{"compound": "Ca1 Ge1 Pd1 Zn2", "space_group": "#44", "method": "r²SCAN", "incompressibility [GPa]": 78}
{"compound": "Ge6 Ta2 W1", "space_group": "#21", "method": "PBEsol", "lowest q = 0 optical phonon frequency ν_opt (minus sign if imaginary) [cm⁻¹]": 91.35, "electron-phonon coupling strength λ": 0.330, "300 K electron mean free path [nm]": 7.304}
{"compound": "Au3 Sb1", "space_group": "#63", "method": "r²SCAN", "C_abs/V of a small sphere in water (400–700 nm) [μm²/μm³]": 15, "C_abs/V of a small sphere in water (700–1350 nm) [μm²/μm³]": 3.4}
{"compound": "Ca1 Pd3 Sb2", "space_group": "#12", "method": "r²SCAN", "DOS at EF with SOC [per eV per atom]": 0.41}
{"compound": "α-tungsten monoboride", "space_group": "#141", "method": "phonons alone in r²SCAN, at 300 K", "electron MFP at 300 K from r²SCAN [nm]": 7.6}
{"compound": "Bi6 Ca4 O13", "space_group": "#38", "system": "electron transport", "method": "HSE06 + SOC", "Seebeck coefficient at 600 K and a carrier concentration of 1e+18 cm⁻³ [μV K⁻¹]": -598, "Seebeck coefficient at 600 K and a carrier concentration of 1e+19 cm⁻³ [μV K⁻¹]": -399, "Seebeck coefficient at 600 K and a carrier concentration of 1e+20 cm⁻³ [μV K⁻¹]": -202, "Seebeck coefficient at 600 K and a carrier concentration of 1e+21 cm⁻³ [μV K⁻¹]": -37}
{"compound": "Al2 B1 N3", "space_group": "#36", "method": "PBEsol", "lowest q = 0 optical phonon frequency ν_opt (minus sign if imaginary) [cm⁻¹]": 267.1, "average κL at 300 K [W/(m K)]": 102.5, "isotopically pure lattice thermal conductivity κ_pure at 300 K, averaged over x, y and z [W/(m K)]": 103.7}
{"compound": "Au4 Cu1 In1 Mg2", "space_group": "#166", "method": "r²SCAN", "incompressibility [GPa]": 107}
{"compound": "Gd1 Sb1 Te3", "space_group": "#160", "method": "r²SCAN+rVV10", "electron effective mass [m₀]": 0.66}
{"compound": "Ga2 Pd1 Rh1 Sc4", "space_group": "#166", "method": "r²SCAN", "incompressibility [GPa]": 109}
{"compound": "C6H15N3O7", "space_group": "#4", "system": "at p = 0.5 GPa", "method": "HISS", "computed Eg (direct) [eV]": 6.254}
{"compound": "Cu2 Pd1 Sr8", "space_group": "#12", "method": "r²SCAN+rVV10", "cohesive energy (E_coh) [eV atom⁻¹]": 2.63, "crystal density [g/cc]": 3.30}
{"compound": "Ag1 Rh1 Sr2", "space_group": "#11", "method": "r²SCAN", "real part of the dielectric constant at a wavelength of 633 nm": -1.2, "imaginary relative permittivity (2nk) at 633 nm": 15}
{"compound": "Al3 Au2 Cu1 Hf3", "space_group": "#189", "method": "r²SCAN", "aluminum electric field gradient (Vzz) [×10²¹ V/m²]": -0.94, "electric field gradient asymmetry η at the aluminum nucleus": 0.32, "size of the Al NMR quadrupolar coupling CQ [MHz]": 3.34, "max. NQR freq. (Al) [MHz]": 0.984}
{"compound": "C3 Ca2 Ru2", "space_group": "#14", "method": "r²SCAN", "imaginary part of the dielectric constant due to interband transitions at 0.5 eV": 30, "imaginary part of the dielectric constant due to interband transitions at 0.75 eV": 22, "imaginary part of the dielectric constant due to interband transitions at 1 eV": 14, "imaginary part of the dielectric constant due to interband transitions at 1.25 eV": 13, "imaginary part of the dielectric constant due to interband transitions at 1.5 eV": 15, "imaginary part of the dielectric constant due to interband transitions at 2 eV": 17}
{"compound": "Al6 Co1 Ni1 Pt2", "space_group": "#6", "system": "biaxially strained by +1.5% in the (001) plane", "method": "PBEsol", "average DOS within approximately ±0.2 eV of the Fermi level [states/eV per atom]": 0.318, "total energy per atom referenced to zero strain [meV/atom]": 5.677, "⟨σ∥⟩ (tension positive) [GPa]": 4.138}
{"compound": "Co4 Ge4 Y3", "space_group": "#71", "method": "r²SCAN", "⟨q_Bader⟩(Y) [e]": 1.65, "⟨q_Bader⟩(Co) [e]": -0.24, "⟨q_Bader⟩(Ge) [e]": -1.00}
{"compound": "Au2 Ca1 Zn3", "space_group": "#12", "method": "r²SCAN", "resistivity–mean free path product along the worst axis [×10⁻¹⁶ Ω m²]": 29.9}
{"compound": "As4 Co1 Ni2", "space_group": "#12", "method": "r²SCAN", "imaginary part of the dielectric constant due to interband transitions at 3 eV": 19, "imaginary part of the dielectric constant due to interband transitions at 5 eV": 8.9}
{"compound": "Ag1 Ge1 Sn2 Te4", "space_group": "#10", "method": "r²SCAN+rVV10", "11 component of the elastic stiffness tensor in Voigt notation [GPa]": 89.2, "12 component of the elastic stiffness tensor in Voigt notation [GPa]": 30.0, "13 component of the elastic stiffness tensor in Voigt notation [GPa]": 44.0, "22 component of the elastic stiffness tensor in Voigt notation [GPa]": 94.7, "23 component of the elastic stiffness tensor in Voigt notation [GPa]": 41.4, "33 component of the elastic stiffness tensor in Voigt notation [GPa]": 77.7}
{"compound": "C12H16B2CaO6", "space_group": "P-1", "method": "r²SCAN+rVV10", "H 1s orbital occupancy per atom": 0.6, "centroid of the occupied H 1s PDOS (E_VBM = 0) [eV]": -5.44, "B 2p orbital occupancy per atom": 1.3, "centroid of the occupied B 2p PDOS (E_VBM = 0) [eV]": -5.23, "C 2p orbital occupancy per atom": 2.9, "centroid of the occupied C 2p PDOS (E_VBM = 0) [eV]": -3.63}
{"compound": "Ba5Pt2Ge", "space_group": "I4/mcm", "method": "r²SCAN", "magnetic moment [μB per atom]": 0.06}
{"compound": "Al4 Li3 Rh2", "space_group": "#164", "method": "r²SCAN", "mean Bader atomic volume of lithium [Å3]": 3.2, "mean Bader atomic volume of rhodium [Å3]": 34.2, "mean Bader atomic volume of aluminum [Å3]": 11.4}
{"compound": "Cu1 La1 S3 Sn1", "space_group": "#11", "method": "r²SCAN", "V/N [Å³ per atom]": 23.9}